Simulation summary

Calculations on cubic SrMg (111)/rhombohedral Al₄C₃ (0001) with r2SCAN+rVV10 (remark: this method failed a lab check: work of separation) yield a work of interfacial separation of 1.24 J/m2. Calculations on La₂CoRhSi₆ in Amm2 with DFT-PBEsol yield a heat of formation of -0.84 eV atom⁻¹. With CHGNet 0.3.0 (machine-learned potential), we obtain for Co₄AlIn₂Ge in Pmmm a lowest ω_opt(Γ) (< 0 if imaginary) of -76.34 1/cm. Calculations on Li₄O(O₂) in P6̄m2 with r2SCAN, of the electrons alone, at long wavelengths yield a Δn of 0.322 and an optical refractive index of 1.763.